Calculated properties

Formula  Symmetry  Theory  Result
ordered HgS0.75Se0.25  P3m1  LDA+U  unit cell volume (8 atoms) 203.7 Å³
LaP2O4I  P4/mmm  r²SCAN  volume of the conventional unit cell 126.6 Å³; number of atoms in the cell 8